| Formula | Symmetry | Method | Ratio of absorption cross-section to particle volume for a small sphere suspended in water at wavelengths of 400 to 700 nm [μm²/μm³] | Ratio of absorption cross-section to particle volume for a small sphere suspended in water at wavelengths of 700 to 1350 nm [μm²/μm³] |
|---|---|---|---|---|
| YIrBN | P4/nmm | r2SCAN meta-GGA | 17 | 7.4 |
| La6MgAg5 | Immm | r2SCAN meta-GGA | 26 | 6.8 |
| La2RhSi | P2_1/m | r2SCAN meta-GGA | 15 | 6.0 |
| Au3Sn2Sb2 | C2/m | r2SCAN+rVV10 | 11 | 3.3 |
| Sc6PSe5 | C2/m | r2SCAN meta-GGA | 23 | 12 |
| Ba4Sb3 | I-43d | r2SCAN+rVV10 | 12 | 6.6 |
| Sc2FePdC | P4/mmm | r2SCAN meta-GGA | 19 | 7.8 |
| Sr2Pt4CuP3 | P-4m2 | r2SCAN meta-GGA | 20 | 8.6 |